{"formula": "Fe2MoAl (111)", "sg": "No. 225", "case": "top layer half a plane of Al, then Fe", "xc": "r²SCAN", "outward displacement of the outermost Al atoms relative to the slab centre [Å]": -0.15}
{"formula": "Al5AsSb4", "sg": "No. 160", "case": "+0.75% shear strain between [0001] and [11-20]", "xc": "GGA-PBEsol", "remark": "without LO-TO splitting", "highest optical phonon frequency at Γ [cm-1]": 353}
{"formula": "SrMgSi", "sg": "No. 62", "xc": "GGA-PBEsol", "volume per atom [Å3/atom]": 24.7}
{"formula": "MgCu2SiSSe3", "sg": "No. 8", "case": "+1.6% biaxial strain in the (001) plane", "xc": "WC", "direction-averaged hole mass m_h (harmonic mean) [m_0]": 0.441}
{"formula": "lautite (CuAsS)", "case": "hole carriers", "xc": "HSE06 with spin–orbit coupling", "Seebeck coefficient at 900 K and a carrier concentration of 1e+18 cm⁻³ [μV K⁻¹]": -4, "Seebeck coefficient at 900 K and a carrier concentration of 1e+19 cm⁻³ [μV K⁻¹]": 346, "Seebeck coefficient at 900 K and a carrier concentration of 1e+20 cm⁻³ [μV K⁻¹]": 246, "Seebeck coefficient at 900 K and a carrier concentration of 1e+21 cm⁻³ [μV K⁻¹]": 110}
{"formula": "La2Ir4AuGe3", "sg": "No. 115", "xc": "r²SCAN", "Re(ε) at 633 nm": -0.23, "Im(ε) at 633 nm": 19}
{"formula": "Rb2NaPaSe4", "sg": "No. 10", "xc": "r²SCAN+rVV10", "E_f [eV/atom]": -1.55}
{"formula": "Ag3Au8Zn2", "sg": "Cmmm", "xc": "r²SCAN", "Drude plasma frequency [eV]": 6.30, "rms Fermi velocity ⟨v_F²⟩^(1/2) [×10⁵ m/s]": 11.2, "λ × ρ_0 [×10⁻¹⁶ Ω m²]": 14.6, "plasma frequency along the direction where it is lowest [eV]": 5.52, "ω_p,max [eV]": 6.94, "ρλ along the most favorable axis [×10⁻¹⁶ Ω m²]": 12.7}
{"formula": "Au3HfTe4", "sg": "No. 215", "xc": "r²SCAN+rVV10", "distance between the nearest gold and tellurium atoms [Å]": 2.73, "distance between the nearest hafnium and tellurium atoms [Å]": 2.84}
{"formula": "Zn3Fe2O7", "sg": "No. 36", "xc": "r²SCAN+U", "E_f [eV/atom]": -1.45}
{"formula": "RbPuTe2", "sg": "No. 166", "xc": "r²SCAN+rVV10", "principal EFG component V_zz at the Rb site [×10²¹ V/m²]": -2.94, "asymmetry parameter of the electric field gradient at Rb": 0.09, "magnitude of the Rb quadrupole coupling constant [MHz]": 9.48, "highest Rb NQR frequency [MHz]": 4.75, "principal EFG component V_zz at the Te site [×10²¹ V/m²]": -2.24, "asymmetry parameter of the electric field gradient at Te": 0.06}
{"formula": "LaAuTe2", "sg": "No. 57", "xc": "r²SCAN+rVV10", "theoretical E_g^dir (with SOC) [eV]": 0.91}
{"formula": "CeGdCu2O2Se2", "sg": "P4mm", "xc": "r²SCAN", "E_f [eV/atom]": -2.15}
{"formula": "La6YAl", "sg": "No. 123", "xc": "r²SCAN", "reflectance at 450 nm [%]": 70, "reflectance at 550 nm [%]": 71, "reflectance at 633 nm [%]": 70, "reflectance at 650 nm [%]": 70}
{"formula": "BaSr3SnGe3", "sg": "No. 25", "xc": "r²SCAN+SOC", "theoretical energy gap [eV]": 0.00}
{"formula": "MoFeP2", "sg": "P63/mmc", "xc": "r²SCAN with spin–orbit coupling", "magnetocrystalline anisotropy constant [MJ/m³]": -1.39, "magnetocrystalline anisotropy (MCA) [meV per magnetic atom]": -0.47}